| crystal | space group | functional | net magnetization [μB/atom] |
|---|---|---|---|
| tetragonal Ag2CdSiTe4 | I-42m | HSE | 0.00 |